* MgNi2O3(O2) (space group Cmcm): r2SCAN+U shear modulus 31.4 GPa, Young's modulus 82.6 GPa, Poisson ratio 0.31, density 3.49 g/cm³, hydrostatic bulk modulus 69.1 GPa, universal anisotropy index 3.9